HSE06 predicts that interstitial Mo in monoclinic ZrO2 in P21/c (remark: further charges may be stable) has a zero-phonon line for hole capture in charge state +2 of 2.88 eV, a Franck–Condon shift for hole capture at charge +2 of 1.08 eV, a photoluminescence peak energy for radiative recombination of a valence-band hole with the defect in charge state +2 of 1.81 eV and an emission linewidth at 300 K for hole capture by the +2 charge state of 0.67 eV.
r2SCAN with HSE06 band edges gives interstitial H (H$_{\mathrm{i}}$) in CaSeO$_4$ in #88 a zero-phonon line for hole capture in charge state 0 of 3.24 eV, a Franck–Condon shift for hole capture at charge 0 of 1.93 eV, an average vibrational quantum for hole capture by a center of charge 0 of 48 meV, a S (Huang–Rhys, lower bound) for h⁺ capture at q = 0 of 40.3, a classical hole capture barrier (q = 0) of 0.22 eV and a photoluminescence peak energy for radiative recombination of a valence-band hole with the defect in charge state 0 of 1.31 eV.